DFT results

C15 ScCo2 / DFT (PBE) / volume of the unit cell: 328.3 Å³ / number of atoms in the cell: 24
CaY2Au2AgIn3 (Imm2) / r2SCAN meta-GGA / volume of the unit cell (Z = 4): 829.7 Å³
YBC (Cmcm) / r2SCAN meta-GGA / volume of the unit cell (12 atoms): 156.0 Å³
W3TaB4 (Amm2) / r2SCAN meta-GGA / volume of the unit cell: 169.2 Å³ / number of formula units Z: 2 / volume per atom: 10.57 Å³
ordered SnSe0.5S0.5 (P2_1/m, No. 11) / vdW-DF-cx / volume of the unit cell (8 atoms): 200.2 Å³
CdMg3Se4 (Pmm2, No. 25) / HSE06 hybrid DFT / volume of the unit cell: 215.3 Å³ / number of formula units Z: 1 / volume per atom: 26.92 Å³
LaBrCl2 (Pm, No. 6) / PET-OMat-S (machine-learned potential) / volume of the unit cell: 230.6 Å³ / number of atoms in the cell: 8
Li2ScO2F (Pmmn, No. 59) / r2SCAN meta-GGA / volume of the unit cell (12 atoms): 114.7 Å³
Fe2Rh3Pd3 (Pmmm, No. 47) / r2SCAN meta-GGA / volume of the unit cell: 111.5 Å³ / number of atoms in the cell: 8 / volume per atom: 13.94 Å³
LiTaPtZn (F-43m, No. 216) / r2SCAN meta-GGA / volume of the unit cell (Z = 4): 231.4 Å³ / volume per atom: 14.46 Å³
ZnIn2SnO6 (R-3, No. 148) / DFT (PBE) / volume of the unit cell (hexagonal axes, 30 atoms): 388.2 Å³
Ga4P2AsSb (Cm) / DFT (PBE) / volume of the unit cell: 379.6 Å³ / number of formula units Z: 2 / volume per atom: 23.72 Å³
Cs4Ba2Cl4IBr3 (Amm2, No. 38) / HSE06 hybrid DFT / volume of the unit cell (28 atoms): 1342 Å³ / volume per atom: 47.94 Å³
Li3V2O5 (C2/m, No. 12) / r2SCAN meta-GGA / volume of the unit cell (Z = 4): 335.2 Å³
MnFeB2 (Amm2, No. 38) / HSE06 hybrid DFT / volume of the unit cell (Z = 2): 68.22 Å³ / volume per atom: 8.527 Å³
CrB2 (R-3m, No. 166) / r2SCAN meta-GGA / volume of the unit cell (hexagonal axes, 18 atoms): 139.5 Å³ / volume per atom: 7.750 Å³